We ran r2SCAN on Ag4CuF5 (space group I4/m) and found that its d ln M/d ln V is 0.05 and its bulk modulus of elasticity is 77.8 GPa.

When SrMn4Sb12 (space group Im-3) is calculated with r2SCAN, the d ln M/d ln V is 1.00 and the bulk modulus of elasticity is 42.9 GPa.

We ran r2SCAN on CrRh4Pt4 (space group I4/mmm) and found that its d ln M/d ln V is 3.89 and its bulk modulus of elasticity is 250 GPa.

We ran r2SCAN on Cu3OF5 (space group P1) and found that its d ln M/d ln V is 0.26 and its bulk modulus of elasticity is 93.8 GPa.

When Co4Zn5 (space group I4/mmm) is calculated with r2SCAN, the d ln M/d ln V is 0.67 and the bulk modulus of elasticity is 137 GPa.

When LaYAgZn (space group P4mm) is calculated with r2SCAN, the d ln M/d ln V is 1.74 and the bulk modulus of elasticity is 59.3 GPa.

When Sr6MgAl2 (space group Immm) is calculated with r2SCAN, the d ln M/d ln V is -0.38 and the bulk modulus of elasticity is 19.3 GPa.

When Ti3NiRu2 (space group P4/mmm) is calculated with r2SCAN, the d ln M/d ln V is 1.79 and the bulk modulus of elasticity is 204 GPa.

We ran r2SCAN on Cu3S2 (space group P-421m) and found that its d ln M/d ln V is 1.07 and its bulk modulus of elasticity is 101 GPa.

When Co3Sn2 (space group R-3m) is calculated with r2SCAN, the d ln M/d ln V is 0.72 and the bulk modulus of elasticity is 109 GPa.

We ran r2SCAN on VMn3Ir4 (space group Pmmm) and found that its d ln M/d ln V is 0.93 and its bulk modulus of elasticity is 232 GPa.

We ran r2SCAN on La2MgIn2 (space group C2/m) and found that its d ln M/d ln V is 0.73 and its bulk modulus of elasticity is 47.8 GPa.

We ran r2SCAN+U on Ni3TiSb2(PO4)6 (space group R3) and found that its d ln M/d ln V is -0.03 and its bulk modulus of elasticity is 99.6 GPa.

We ran r2SCAN on VFe4Co (space group P4/mmm) and found that its d ln M/d ln V is 0.99 and its bulk modulus of elasticity is 165 GPa.

When Y8CuAg2 (space group C2/m) is calculated with r2SCAN, the d ln M/d ln V is 1.54 and the bulk modulus of elasticity is 51.5 GPa.

We ran r2SCAN on TiCoAl (space group P-62m) and found that its d ln M/d ln V is 4.34 and its bulk modulus of elasticity is 147 GPa.